Within DFT (PBEsol), the tetragonal Hf2TiNbN4(100) surface (I-4m2) (8.8 Å thick) is found to have a density of states within about 0.2 eV of the Fermi level of 0.437 states/eV per atom.
Within r2SCAN+rVV10, FrAlTe2 (C2/c) is found to have a mean electron effective mass of 0.59 m_e.
the trigonal Nd2O2Se(01-11)/tetragonal CdSiAs2(110) interface was studied in r2SCAN+rVV10 with HSE06 band edges (remark: 4f levels left out), where its valence offset (film less substrate) equals -0.88 eV and its conduction offset (film less substrate) equals 0.65 eV.
Within DFT (LDA), rhombohedral CdSiO3 (R-3) is found to have a lowest optical phonon at the zone centre (negative if imaginary) of 127.3 cm⁻¹.
Within hybrid DFT (HSE06), tetragonal Tl2BaSnTe4 (P-421c) is found to have a calculated band gap of 0.8 eV.
K3Bi3Ti4V2O18 (P2) was studied in DFT (r2SCAN), where its shear modulus equals 42 GPa and its Young's modulus equals 105 GPa.
Within DFT (r2SCAN), tetragonal Sc4CoAu3 (P4/mmm) is found to have a states at the Fermi level per eV per atom of its element (Sc 3d) of 0.60, a states at the Fermi level per eV per atom of its element (Co 3d) of 0.18 and a states at the Fermi level per eV per atom of its element (Au 5d) of 0.084.
Within DFT (r2SCAN), cubic Rh7Al (Fm-3m) is found to have an energy of the cheapest swap of two unlike atoms of 0.75 eV.
Cr4HfSe8 (P-3m1) was studied in PBEsol+DMFT, where its largest lasting moment of a d shell in the paramagnet equals 3.048 μB and its largest instantaneous moment of a d shell equals 3.328 μB.
tetragonal Sr2NiTaO6 (I4/m) was studied in r2SCAN+U, where its net magnetic moment equals 0.0 μB/atom.
monoclinic Ca3Cu3Zn (C2/m) was studied in DFT (r2SCAN), where its width of hyperbolic range equals 0.00 eV and its mean interband ε2 from 800 to 2500 nm equals 39.
Within hybrid DFT (HSE06), beryllium at the gallium position adjacent to calcium at the gallium position in GaN (remark: shallow levels aren't counted) is found to have a lowest stable charge of -2 e.